Li-Y-Mg compound LiYMg$_8$ (space group P3m1); r²SCAN (remark: the magnetic order is undecided); net moment per formula unit: 0.27 μB
nickel platinum phosphide NiPtP$_4$ (space group P2$_1$/c); r²SCAN; total magnetic moment per formula unit: 0.00 μB